Calculated properties

With r2SCAN+D3(BJ), we obtain for HfP2O6ClF (P3m1) (remark: doubtful: the cell and its end members may not have kept one structure) an energy of mixing from HfP2O6F2 and HfP2O6Cl2 in the P-3m1 structure of -2.825 meV/atom.

With PBEsol, we obtain for the (112̄) monoclinic TiV₅ surface (C2/m, monoclinic) a work function of 4.72 eV.